DFT results

## hexagonal CsXeF$_{3}$ in #194
r²SCANh results
magnetic moment per atom: 0.00 Bohr magnetons per atom

## orthorhombic Y$_2$CaSrO$_5$ in Cmcm
r²SCAN results
magnetic moment per atom: 0.00 Bohr magnetons per atom

## triclinic NiMn$_{12}$Cl$_{21}$F$_{5}$ in #1
r²SCAN+U+rVV10 results
magnetic moment per atom: 1.49 Bohr magnetons per atom

## PbWO3(TeO3) in Cm
r²SCAN results
magnetic moment per atom: 0.00 Bohr magnetons per atom

## rhombohedral LaReN$_{3}$ in #167
r²SCAN results
magnetic moment per atom: 0.00 Bohr magnetons per atom

## trigonal Tl$_{2}$Sb$_{2}$S in #157
r²SCAN+rVV10 results
magnetic moment per atom: 0.00 Bohr magnetons per atom

## hexagonal lead(II) fluoride in #189
r²SCAN+rVV10 results
magnetic moment per atom: 0.00 Bohr magnetons per atom

## CsCuMgS2 in I-4m2
r²SCAN+rVV10 results
magnetic moment per atom: 0.00 Bohr magnetons per atom

## rhombohedral TaSeS in #160
rev-vdW-DF2 results
magnetic moment per atom: 0.00 Bohr magnetons per atom

## orthorhombic CaTiN$_{2}$ in #59
r²SCAN+rVV10 results
magnetic moment per atom: 0.00 Bohr magnetons per atom

## hexagonal In$_{2}$BP$_{3}$O$_{12}$ in #176
r²SCAN results
magnetic moment per atom: 0.00 Bohr magnetons per atom

## trigonal Li$_{2}$TaAs$_{2}$ in #164
r²SCAN results
magnetic moment per atom: 0.00 Bohr magnetons per atom

## hexagonal PaCo$_{3}$B$_{2}$ in #191
GGA-PBE results
magnetic moment per atom: 0.07 Bohr magnetons per atom

## V2NiP in I-42m
GGA-PBE results
magnetic moment per atom: 0.00 Bohr magnetons per atom

## trigonal Sr$_{3}$TeS$_{2}$ in #164
r²SCAN results
magnetic moment per atom: 0.00 Bohr magnetons per atom

## monoclinic AsHBr$_{2}$ in #4
r²SCAN+D4 results
magnetic moment per atom: 0.00 Bohr magnetons per atom